Calculated properties

According to rev-vdW-DF2, GeOSr3 [Pm-3m] (on the lattice of Ca3GeO) has an electronic density of states near the Fermi level (within about 0.2 eV) of 0.039 states/eV per atom.